DFT results

When K2LaYTe4 in P2/m, no. 10 is calculated with r2SCAN shifted to the HSE06 gap + SOC, the theoretical onset above band gap is 0.71 eV, the onset of direct absorption at 10 per μm is 2.70 eV, the direct absorption at 589 nm is 0.015 per μm and the efficiency of an ideal solar cell 0.5 μm thick by direct absorption is 9.1 %.